Computed values

CaRuCuSi2 (I-4m2), (100) slab, 8.0-Å-thick slab / r2SCAN / density of states within about 0.2 eV of the Fermi level 0.558 states/eV per atom
bismuthinite (Bi2S3) (Pnma), vanadium replacing bismuth, 4c site (0.01, 0.25, 0.17), most favorable growth conditions for this defect / r2SCAN+rVV10 with HSE06 band edges / formation energy with Fermi level at valence band top (charge +2) -0.56 eV / formation energy with Fermi level at valence band top (charge +1) 0.31 eV / formation energy with Fermi level at valence band top (charge 0) 1.32 eV / formation energy with Fermi level at valence band top (charge -1) 2.69 eV / formation energy with Fermi level at valence band top (charge -2) 4.95 eV
Na2MnNpTe4 (P2/m) / r2SCAN+rVV10 / net magnetic moment 1.0 μB per atom
Mg3Ir2Ga (Fd-3m) / r2SCAN / states at Fermi level with spin-orbit coupling 0.34 per eV per atom
CuVO2 (R-3m), temperature: 300 / Boltzmann equation in PET-OMat, on a structure that the potential relaxed and DFT didn't / mean lattice thermal conductivity at 300 K by the Boltzmann equation in a learned potential 16.53 W/(m K) / lattice thermal conductivity in its best direction at 300 K by the Boltzmann equation in a learned potential 23.47 W/(m K) / lattice thermal conductivity in its worst direction at 300 K by the Boltzmann equation in a learned potential 13.06 W/(m K) / ratio of the best direction's lattice thermal conductivity to the worst's at 300 K by the Boltzmann equation in a learned potential 1.80 / mean lattice thermal conductivity with one isotope of each element at 300 K by the Boltzmann equation in a learned potential 16.64 W/(m K) / mean width of the phonons, as a share of their frequency, at 300 K by the Boltzmann equation in a learned potential 5.22 %
VCu2 (I4/mmm) / r2SCAN / states at the Fermi level 0.63 per eV per atom
KNaMoO4 (P21/m) / r2SCAN / calculated least direct gap 4.94 eV
Nb2V3Pt (P6_3/mmc) / r2SCAN / volume 15 Å³ per atom
PrLuSe3 (Cmcm) / r2SCAN+rVV10 and r2SCAN / electron Frohlich coupling 1.27 / electron polaron binding 32 meV / electron polaron mass 0.71 m_e / hole Frohlich coupling 1.29 / hole polaron binding 33 meV / hole polaron mass 0.69 m_e
La2MoMnSi2C (Cm) / r2SCAN / bulk modulus 72 GPa
ScCoNi2C (P4/mmm) / r2SCAN / electrons per atom (filled shells, Sc 3d) 1.9 / band centre from the Fermi level (filled shells, Sc 3d) -2.78 eV / electrons per atom (filled shells, Co 3d) 7.7 / band centre from the Fermi level (filled shells, Co 3d) -2.56 eV / electrons per atom (filled shells, Ni 3d) 8.7 / band centre from the Fermi level (filled shells, Ni 3d) -2.39 eV
amorphous (SiO2)0.701(Al2O3)0.188(B2O3)0.11 / r2SCAN+rVV10 (remark: a learned potential made the glass) / density 2.328 g/cm³ / Young's modulus 64.651 GPa / mean coordination of the cations 3.886 / mean bond length 1.632 Å / formation energy -2.923 eV/atom
ordered Ga0.8Al0.2Sb (R3m), T = 600 K / r2SCAN+rVV10 / cubic forces at classical thermal displacements percent of harmonic 24 / four phonon percent of heat carrying phonons scattering 32 / tunnelling percent of conductivity 1
Rb2CdZrO4 (I-4), keeping the K2CdZrO4 lattice / MACE-MPA-0 (machine-learned potential) (remark: doubtful: it relaxed to a cell whose proportions differ from the given one's by over 8%) / lowest optical phonon at the zone centre (negative if imaginary) 65.35 cm⁻¹
Ti3NbRu4 (Pmmm) / PBEsol / formation energy -0.6 eV per atom
Ga5N2P2Sb (R3m) / PBEsol (remark: doubtful) / density of states within about 0.2 eV of the Fermi level 0.207 states/eV per atom
LiTlZr2S4 (R-3m) / r2SCAN / formation energy -1.6 eV per atom
Sc2ZrPd4Ge4 (Immm) / r2SCAN / interband ε2 (0.5 eV) 35 / interband ε2 (0.75 eV) 24 / interband ε2 (1 eV) 24 / interband ε2 (1.25 eV) 30 / interband ε2 (1.5 eV) 23 / interband ε2 (2 eV) 18
HfNi6Si4 (P-6m2) / r2SCAN / formation energy -0.6 eV per atom
Ba2CmRuO6 (Fm-3m) / HSE06 / calculated least direct gap 1.65 eV
RbSmO2 (10-14) deposited on Cs2S3 (110) / r2SCAN+rVV10 / work of separation 0.25 J/m² / shortest distance across 2.96 Å / interface dipole -0.15 eV
CuAl0.375Ga0.625S2 (I-42d), random alloy / HSE06 / calculated band gap with spin-orbit coupling 2.44 eV / calculated gap bowing 0.34 eV
Fe2AuAl (I4/mmm) / r2SCAN / states at the Fermi level per eV per atom of its element (Fe 3d) 0.42 / states at the Fermi level per eV per atom of its element (Au 5d) 0.062 / states at the Fermi level per eV per atom of its element (Al 3p) 0.26
Cs2IrOCl5 (Cmcm), (001) slab, 12.9-Å-thick slab / HSE06 / mean distance to the nearest neighbour 2.487 Å / distance between the film's outermost nuclei 11.99 Å / shortest distance between two atoms 1.761 Å
Ta2Al4C5 (R-3m) / r2SCAN, from the optical spectrum / plasma energy of the free electrons 2.97 eV
LuFe4As2 (P42/mnm) / r2SCAN / formation energy -0.4 eV per atom
Fe2Si (P-3m1), +0.5% biaxial strain in the (0001) plane / LDA / density of states within about 0.2 eV of the Fermi level 0.638 states/eV per atom / spin polarisation near the Fermi level 38.83 % / largest spin moment on one atom 2.386 μB / magnetocrystalline anisotropy (positive for an easy axis) -0.051 meV/atom / magnetocrystalline anisotropy per volume (positive for an easy axis) -0.809 MJ/m³ / orbital moment of the most magnetic element 0.012 μB
hexagonal La2O3 (P-3m1), interstitial H next to interstitial O / HSE06 / transition level above valence band (+1/-1) 1.85 eV / transition level below conduction band (+1/-1) 3.46 eV
ScSeF (C2/m), +1.5% (001) biaxial strain / r2SCAN+D3(BJ) (remark: without LO-TO splitting) / highest zone-center phonon frequency 383 cm⁻¹
Pt5HgP (P4/mmm) / PBEsol + SOC / highest phonon energy 42 meV
HfIr5Sn4 (P4/mmm) / OFR2 (remark: doubtful) / density of states within about 0.2 eV of the Fermi level 0.620 states/eV per atom
Ca2TiVN4 (P2_1/m), (10-2) slab / r2SCAN / work function 2.3 eV